First-principles data

compound & space group & theory & result \\
\hline
gallium monophosphide & - & PW91 & unit-cell volume (8 atoms) 166.8 Å³ \\
vanadium(III) oxide hydroxide & #87 & GGA-PBEsol & unit cell volume 314.9 Å³; number of formula units Z 8 \\
Ca$_2$Pd$_3$Au & #166 & r²SCAN & unit cell volume (hexagonal axes) 348.4 Å³; number of atoms in the cell 18 \\
Li4O(O2) & P63mc & r²SCAN & volume of the unit cell (14 atoms) 116.3 Å³ \\
Cr$_2$P$_5$O$_{16}$ & #13 & r²SCAN+U & volume of the unit cell (Z = 2) 617.8 Å³ \\
Mo$_2$RuAl$_9$ & #149 & GGA-PBEsol & unit cell volume 178.3 Å³; number of atoms in the cell 12; volume per atom 14.86 Å³ \\
mercury monochloride & #139 & rVV10 & volume of the conventional unit cell (8 atoms) 222.4 Å³ \\
cubic perovskite BaNbO$_3$ & #221 & r²SCAN & unit-cell volume (5 atoms) 68.92 Å³; volume per atom 13.78 Å³ \\
In2AsSb & I-42d & vdW-DF2 & unit cell volume (16 atoms) 577.5 Å³ \\
C4H5O2N3 & P1 & r²SCAN+D4 & unit cell volume 130.5 Å³; number of atoms in the cell 14 \\
ScTiP$_2$ & #166 & r²SCAN & volume of the unit cell (hexagonal axes) 203.5 Å³; number of formula units Z 3 \\
In$_3$GaGeTe$_4$ & #205 & r²SCAN+rVV10 & volume of the conventional unit cell 2274 Å³; number of formula units Z 8 \\